First-principles data

r2SCAN meta-GGA predicts that Ta3NbMn8 [P3m1] has an average net Bader charge per Ta atom of 0.57 e, an average net Bader charge per Nb atom of 0.69 e and an average net Bader charge per Mn atom of -0.30 e.
r2SCAN meta-GGA predicts that Fr₂NaAsO₄ [P2₁/m, No. 11] has an average net Bader charge per Fr atom of 0.87 e, an average net Bader charge per Na atom of 0.89 e, an average net Bader charge per As atom of 2.73 e and an average net Bader charge per O atom of -1.34 e.
r2SCAN+rVV10 predicts that C₈H₂₂I₆N₂Sn₂ [C2/c, No. 15] has an average net Bader charge per N atom of -1.11 e, an average net Bader charge per H atom of 0.14 e, an average net Bader charge per Sn atom of 0.95 e, an average net Bader charge per C atom of 0.08 e and an average net Bader charge per I atom of -0.56 e.
r2SCAN meta-GGA predicts that Sc₃Mg₃PtSi₂ [P-62m, No. 189] has an average net Bader charge per Sc atom of 1.53 e, an average net Bader charge per Mg atom of 1.52 e, an average net Bader charge per Pt atom of -3.88 e and an average net Bader charge per Si atom of -2.63 e.
r2SCAN meta-GGA gives lanthanum pentaphosphide (LaP₅) [P2₁/m, No. 11] an average net Bader charge per La atom of 1.79 e and an average net Bader charge per P atom of -0.36 e.
r2SCAN meta-GGA gives PdIn₄Ga [I4₁/amd, No. 141] an average net Bader charge per Pd atom of -0.88 e, an average net Bader charge per In atom of 0.33 e and an average net Bader charge per Ga atom of -0.42 e.
r2SCAN meta-GGA predicts that AgBi₂PdO₆ [R3, No. 146] has an average net Bader charge per Ag atom of 0.80 e, an average net Bader charge per Bi atom of 2.02 e, an average net Bader charge per Pd atom of 1.45 e and an average net Bader charge per O atom of -1.05 e.
r2SCAN meta-GGA gives AuSc₃N₂ [P6₃/mmc, No. 194] an average net Bader charge per Au atom of -1.33 e, an average net Bader charge per Sc atom of 1.74 e and an average net Bader charge per N atom of -1.94 e.
r2SCAN meta-GGA predicts that Pd4Pt3 [C2/m] has an average net Bader charge per Pd atom of 0.07 e and an average net Bader charge per Pt atom of -0.09 e.
r2SCAN+rVV10 predicts that C₁₈H₂₆N₄O₁₂Zn [P-1, No. 2] has an average net Bader charge per N atom of -1.24 e, an average net Bader charge per H atom of 0.33 e, an average net Bader charge per Zn atom of 1.38 e, an average net Bader charge per C atom of 0.57 e and an average net Bader charge per O atom of -1.27 e.
r2SCAN meta-GGA predicts that TiMnFeGe [F-43m, No. 216] has an average net Bader charge per Ti atom of 1.08 e, an average net Bader charge per Mn atom of 0.09 e, an average net Bader charge per Fe atom of -0.27 e and an average net Bader charge per Ge atom of -0.90 e.
r2SCAN meta-GGA gives Sc₃Zr₃FeSb₂ [P-62m, No. 189] an average net Bader charge per Sc atom of 1.30 e, an average net Bader charge per Zr atom of 0.83 e, an average net Bader charge per Fe atom of -2.42 e and an average net Bader charge per Sb atom of -1.99 e.
r2SCAN+rVV10 gives K₃CeAc₂Se₆ [C2/m, No. 12] an average net Bader charge per K atom of 0.80 e, an average net Bader charge per Ce atom of 1.83 e, an average net Bader charge per Ac atom of 2.00 e and an average net Bader charge per Se atom of -1.37 e.
r2SCAN meta-GGA gives Y₂RhGa₆ [P-3m1, No. 164] an average net Bader charge per Y atom of 1.60 e, an average net Bader charge per Rh atom of -1.03 e and an average net Bader charge per Ga atom of -0.36 e.
r2SCAN meta-GGA gives CaRu₆As₄ [P-6m2, No. 187] an average net Bader charge per Ca atom of 1.39 e, an average net Bader charge per Ru atom of -0.08 e and an average net Bader charge per As atom of -0.22 e.
r2SCAN+rVV10 gives Ag₃TeS₄ [I-42m, No. 121] an average net Bader charge per Ag atom of 0.45 e, an average net Bader charge per Te atom of 1.20 e and an average net Bader charge per S atom of -0.64 e.